Task: estimate the DFT (r2SCAN) result for K2RuONCl5 in Pnma.
Answer: stiffness matrix element C44 6.1 GPa, stiffness matrix element C55 7.2 GPa and stiffness matrix element C66 6.1 GPa

Task: estimate the r²SCAN+DMFT at 600 K, paramagnetic result for Ca₄AgO₅ in #12 (double counting: following, bands: r2scan, kelvin: 600).
Answer: largest PM-state long-lived site magnetic moment along one axis calculated with DMFT 0.56 Bohr magnetons and largest DMFT instantaneous local moment m_inst along the spin quantisation axis 0.77 Bohr magnetons

Q: What does r²SCAN+rVV10 give for RbAuTe in #51?
A: The shear modulus of elasticity is 9.5 GPa, the E-modulus is 24.3 GPa, the Poisson's ratio ν is 0.29, the volumetric mass density is 6.41 g cm⁻³, the bulk modulus is 18.4 GPa and the universal anisotropy index (5G_V/G_R + K_V/K_R − 6) is 1.0.

Task: estimate the DFT (r2SCAN) result for LaPtAg₂ in #63.
Answer: C_abs/V of a small sphere in water (400–700 nm) 19 μm²/μm³ and C_abs/V of a small sphere in water (700–1350 nm) 6.1 μm²/μm³

Q: What does r²SCAN+U give for Ca₂CoNbO₆ in #14 (600 K)?
A: The single-grain lattice thermal conductivity κ_l (a axis, 100 nm grain) is 3.5 W/(m K), the lattice thermal conductivity κ_L of an individual 100 nm crystallite along the b axis is 3.3 W/(m K) and the c-axis lattice thermal conductivity of a single 100 nm grain is 3.4 W/(m K).

Q: What does hybrid DFT (HSE06) give for V₂Al in #63?
A: The lowest ω_opt(Γ) (< 0 if imaginary) is -127.3 cm^-1.

Task: estimate the hybrid DFT (HSE06) result for Rb4HCl2F in P2/m.
Answer: theoretical direct band gap 5.25 eV and theoretical E_g (with SOC) 5.04 eV

Q: What does DFT (r2SCAN) give for Mg₂HF₃ in #38?
A: The theoretical direct band gap is 6.57 eV.